Simulation summary

- scheelite-type WBaO4: r²SCAN+U shear modulus G 26 GPa, Young's modulus E 69 GPa
- monoclinic VCeO3 (P21/c): r²SCAN+U shear modulus G 85.9 GPa, Young's modulus E 222 GPa, ν 0.30, density 6.60 g/cc, bulk modulus −V(∂P/∂V) 180 GPa, A^U 0.18; vs experiment: VCeO3 (perovskite, Pnma): density = 6.69 g/cm³ (from unit-cell volume)
- tetragonal Al4Au2Ni3 (I4/mmm): r2SCAN shear modulus G 48 GPa, Young's modulus E 131 GPa
- tetragonal Ba5Sb3F (I4/mcm): r²SCAN+rVV10 shear modulus G 19.2 GPa, Young's modulus E 47.4 GPa, ν 0.23, density 5.23 g/cc, bulk modulus −V(∂P/∂V) 29.7 GPa, A^U 0.23
- tetragonal ordered MgTe0.25Se0.5S0.25 (P-4m2): r2SCAN shear modulus G 17 GPa, Young's modulus E 45 GPa
- orthorhombic In3Ir2TiZr2 (Amm2): r2SCAN shear modulus G 63.0 GPa, Young's modulus E 164 GPa, ν 0.30, density 10.3 g/cc, bulk modulus −V(∂P/∂V) 137 GPa, A^U 0.19
- monoclinic Pd2Mg5Sc4 (P2/m): r2SCAN shear modulus G 22.2 GPa, Young's modulus E 58.4 GPa, ν 0.32, density 3.51 g/cc, bulk modulus −V(∂P/∂V) 51.7 GPa, A^U 0.91
- orthorhombic Cu2Sr3Ge3 (Pnma): r2SCAN shear modulus G 30 GPa, Young's modulus E 74 GPa
- trigonal Pt2FeO6 (P-31m): r2SCAN shear modulus G 79.5 GPa, Young's modulus E 210 GPa, ν 0.32, density 9.38 g/cc, bulk modulus −V(∂P/∂V) 184 GPa, A^U 0.76
- trigonal Au2YBaGe2 (P-3m1): r2SCAN shear modulus G 32.4 GPa, Young's modulus E 84.3 GPa, ν 0.30, density 8.71 g/cc, bulk modulus −V(∂P/∂V) 65.4 GPa, A^U 1.1
- orthorhombic Ga2NiY (Cmcm): r2SCAN shear modulus G 55.6 GPa, Young's modulus E 141 GPa, ν 0.27, density 6.95 g/cc, bulk modulus −V(∂P/∂V) 96.6 GPa, A^U 0.74
- hexagonal Ga3Ti5 (P63/mcm): r2SCAN shear modulus G 86.5 GPa, Young's modulus E 211 GPa, ν 0.22, density 5.66 g/cc, bulk modulus −V(∂P/∂V) 125 GPa, A^U 0.06
- tetragonal GaZn2Rh4Zr (P4/mmm): r2SCAN shear modulus G 82.4 GPa, Young's modulus E 217 GPa, ν 0.32, density 10.2 g/cc, bulk modulus −V(∂P/∂V) 198 GPa, A^U 0.25
- PtPb3Bi (P42/mnm): r²SCAN+rVV10 shear modulus G 18.9 GPa, Young's modulus E 50.9 GPa, ν 0.35, density 12.6 g/cc, bulk modulus −V(∂P/∂V) 56.6 GPa, A^U 0.28
- hexagonal Ti2CSb (P63/mmc): r2SCAN shear modulus G 53.6 GPa, Young's modulus E 143 GPa, ν 0.34, density 6.38 g/cc, bulk modulus −V(∂P/∂V) 146 GPa, A^U 2.6
- Hf3Ti2SnB8 (P-6m2): r2SCAN shear modulus G 186 GPa, Young's modulus E 434 GPa
- tetragonal CoMg8 (I4/mmm): r2SCAN shear modulus G 22.6 GPa, Young's modulus E 57.4 GPa, ν 0.27, density 2.28 g/cc, bulk modulus −V(∂P/∂V) 41.6 GPa, A^U 8.4
- trigonal Sn3In3Au3Pd (P3m1): r2SCAN shear modulus G 24.1 GPa, Young's modulus E 65.8 GPa, ν 0.36, density 10.1 g/cc, bulk modulus −V(∂P/∂V) 80.8 GPa, A^U 0.64
- SrMg4Ag (Pmma): r2SCAN shear modulus G 20.0 GPa, Young's modulus E 50.5 GPa, ν 0.26, density 3.11 g/cc, bulk modulus −V(∂P/∂V) 35.2 GPa, A^U 1.0
- cubic La7Te8 (Fm-3m): r²SCAN+rVV10 shear modulus G 27 GPa, Young's modulus E 68 GPa
- orthorhombic Ga3Ru2Ba (Cmcm): r2SCAN shear modulus G 32.9 GPa, Young's modulus E 88.7 GPa, ν 0.35, density 7.72 g/cc, bulk modulus −V(∂P/∂V) 93.3 GPa, A^U 2.2
- monoclinic C6H5CuN4O2S (P21/c): r²SCAN+rVV10 shear modulus G 8.5 GPa, Young's modulus E 22.3 GPa, ν 0.31, density 2.13 g/cc, bulk modulus −V(∂P/∂V) 15.5 GPa, A^U 4.3
- tetragonal Mo2CsBr6Cl (I41/amd): r²SCAN+U shear modulus G 11 GPa, Young's modulus E 27 GPa
- tetragonal EuHBr (P4/nmm): r2SCAN shear modulus G 23.7 GPa, Young's modulus E 58.8 GPa, ν 0.24, density 6.21 g/cc, bulk modulus −V(∂P/∂V) 35.8 GPa, A^U 1.2